monoclinic Mn2GeSe5 (P2_1/m) by r2SCAN+rVV10 -> calculated band gap 0.0 eV